Simulation summary

compound, symmetry, method, TC [K], magnetic ordering temperature in the mean-field approximation [K], Curie–Weiss θ [K], magnon energy bandwidth [meV]
lanthanum bismuth oxide (La6BiO12), "R-3, rhombohedral", r2SCAN, 80, 115, 115, 728
intermetallic Co3Al4, "R-3m, rhombohedral", r2SCAN, 463, 708, 666, 794